Calculated properties

Formula & Space group & Case & Functional & Result \\
\hline
rhombohedral CrTi5ZrN7 & R3m, rhombohedral & - & AM05 & DOS within ~0.4 eV of E_F 0.413 states/eV per atom; spin polarization ratio near the Fermi energy 3.20 %; largest on-site spin moment 2.092 μB \\
trigonal BaSrPt & P3m1, trigonal & neutral V(Ba), 27-atom cell & hybrid DFT (HSE06) & DOS within ~0.4 eV of E_F 0.437 states/eV per atom \\
orthorhombic CrAu2 & Pnma, orthorhombic & - & hybrid DFT (HSE06) & DOS within ~0.4 eV of E_F 0.341 states/eV per atom; largest on-site spin moment 4.105 μB \\
InGa3As2Sb2 & Pmm2 & neutral Ga vacancy (site 1 of 2), 32-atom cell & DFT-PBEsol & DOS within ~0.4 eV of E_F 0.286 states/eV per atom \\